DFT results

YBiSbInO₆ [R3, #146], at 2 GPa; r2SCAN; lowest zone-centre optic mode frequency (negative when imaginary) 75.13 cm^-1; ⟨ε_∞⟩ 4.633; zero-frequency electronic refractive index (directional average) 2.152; signed birefringence (n_ε − n_ω) -0.076